Computed values

[r²SCAN+U] monoclinic Ag2Cu2F7 (space group Cm, monoclinic): volume of the unit cell = 300.7 Å³, number of formula units Z = 2
[PET-MAD-S 1.6 (machine-learned potential)] BeZnSeTe (space group P3m1): volume of the unit cell = 91.49 Å³, number of formula units Z = 1
[r2SCAN] monoclinic YInGa2S6 (space group C2/c, monoclinic): volume of the unit cell (40 atoms) = 912.0 Å³, volume per atom = 22.80 Å³
[MACE-MPA-0 (machine-learned potential)] tetragonal Lu2PdAg (space group P4/mmm, tetragonal): volume of the unit cell = 86.41 Å³, number of formula units Z = 1
[PBE+D3(BJ)] monoclinic WMo2S4Se2 (space group Cm, monoclinic): volume of the unit cell (Z = 2) = 325.9 Å³
[r2SCAN] orthorhombic Zr4FeN2 (space group Cmcm, orthorhombic): volume of the unit cell (Z = 4) = 423.6 Å³, volume per atom = 15.13 Å³
[r2SCAN] ScGeTe3 (space group R-3): volume of the unit cell (hexagonal axes) = 976.8 Å³, number of atoms in the cell = 30
[r2SCAN] hexagonal ZrWN2 (space group P-6m2, hexagonal): volume of the unit cell (4 atoms) = 51.07 Å³